## orthorhombic In3PdBa (Cmcm)
r²SCAN results
N_5d(E_F) of Ba in states/(eV·Ba atom): 0.40
N_4d(E_F) of Pd in states/(eV·Pd atom): 0.18
N_5s(E_F) of In in states/(eV·In atom): 0.052
N_5p(E_F) of In in states/(eV·In atom): 0.32

## orthorhombic Co2Y6Sb (Immm)
r²SCAN results
N_4d(E_F) of Y in states/(eV·Y atom): 0.56
N_3d(E_F) of Co in states/(eV·Co atom): 0.34
N_5s(E_F) of Sb in states/(eV·Sb atom): 0.011
N_5p(E_F) of Sb in states/(eV·Sb atom): 0.070

## monoclinic GaPdZnO4 (C2/m)
r²SCAN results
N_3d(E_F) of Zn in states/(eV·Zn atom): 0.002
N_4d(E_F) of Pd in states/(eV·Pd atom): 0.10
N_4s(E_F) of Ga in states/(eV·Ga atom): 0.00
N_4p(E_F) of Ga in states/(eV·Ga atom): 0.003
N_2p(E_F) of O in states/(eV·O atom): 0.029

## tetragonal In4IrY5 (P4/mmm)
r²SCAN results
N_4d(E_F) of Y in states/(eV·Y atom): 0.49
N_5d(E_F) of Ir in states/(eV·Ir atom): 0.66
N_5s(E_F) of In in states/(eV·In atom): 0.041
N_5p(E_F) of In in states/(eV·In atom): 0.23

## cubic RhRuMnSi (F-43m)
r²SCAN results
N_3d(E_F) of Mn in states/(eV·Mn atom): 0.36
N_4d(E_F) of Ru in states/(eV·Ru atom): 0.55
N_4d(E_F) of Rh in states/(eV·Rh atom): 0.26
N_3p(E_F) of Si in states/(eV·Si atom): 0.095

## orthorhombic Mo6NbTa5 (Immm)
r²SCAN results
N_5d(E_F) of Ta in states/(eV·Ta atom): 0.36
N_4d(E_F) of Nb in states/(eV·Nb atom): 0.36
N_4d(E_F) of Mo in states/(eV·Mo atom): 0.57

## tetragonal GaPt2YGe (P4/nmm)
r²SCAN results
N_4d(E_F) of Y in states/(eV·Y atom): 0.64
N_5d(E_F) of Pt in states/(eV·Pt atom): 0.34
N_4s(E_F) of Ga in states/(eV·Ga atom): 0.025
N_4p(E_F) of Ga in states/(eV·Ga atom): 0.38
N_4s(E_F) of Ge in states/(eV·Ge atom): 0.11
N_4p(E_F) of Ge in states/(eV·Ge atom): 0.25

## trigonal AmNa3Sb2 (P-3m1)
r2SCAN+rVV10 results
N_6d(E_F) of Am in states/(eV·Am atom): 0.17
N_5f(E_F) of Am in states/(eV·Am atom): 1.26
N_5s(E_F) of Sb in states/(eV·Sb atom): 0.006
N_5p(E_F) of Sb in states/(eV·Sb atom): 0.57

## rhombohedral AlMn2C (R3m)
r²SCAN results
N_3d(E_F) of Mn in states/(eV·Mn atom): 0.57
N_3p(E_F) of Al in states/(eV·Al atom): 0.11
N_2p(E_F) of C in states/(eV·C atom): 0.042

## tetragonal Be3AuIr2 (P4/mmm)
r²SCAN results
N_5d(E_F) of Ir in states/(eV·Ir atom): 0.25
N_5d(E_F) of Au in states/(eV·Au atom): 0.081

## Y6CoCu5 (Immm)
r²SCAN results
N_4d(E_F) of Y in states/(eV·Y atom): 0.71
N_3d(E_F) of Co in states/(eV·Co atom): 0.40
N_3d(E_F) of Cu in states/(eV·Cu atom): 0.11

## tetragonal SnCu2Pd5 (I4/mmm)
r²SCAN results
N_4d(E_F) of Pd in states/(eV·Pd atom): 0.34
N_3d(E_F) of Cu in states/(eV·Cu atom): 0.12
N_5s(E_F) of Sn in states/(eV·Sn atom): 0.13
N_5p(E_F) of Sn in states/(eV·Sn atom): 0.26

## Rb2PtI5 (Cmmm)
r2SCAN+rVV10 results
N_5d(E_F) of Pt in states/(eV·Pt atom): 0.23
N_5p(E_F) of I in states/(eV·I atom): 0.074

## tetragonal AlZn3Ni12 (P4/mmm)
r²SCAN results
N_3d(E_F) of Ni in states/(eV·Ni atom): 0.65
N_3d(E_F) of Zn in states/(eV·Zn atom): 0.024
N_3p(E_F) of Al in states/(eV·Al atom): 0.14

## hexagonal NiZr6Te2 (P-62m)
r²SCAN results
N_4d(E_F) of Zr in states/(eV·Zr atom): 0.62
N_3d(E_F) of Ni in states/(eV·Ni atom): 0.38
N_5s(E_F) of Te in states/(eV·Te atom): 0.007
N_5p(E_F) of Te in states/(eV·Te atom): 0.035

## ZrMnGa5 (P4/mmm)
r²SCAN results
N_4d(E_F) of Zr in states/(eV·Zr atom): 0.48
N_3d(E_F) of Mn in states/(eV·Mn atom): 0.57
N_4s(E_F) of Ga in states/(eV·Ga atom): 0.028
N_4p(E_F) of Ga in states/(eV·Ga atom): 0.13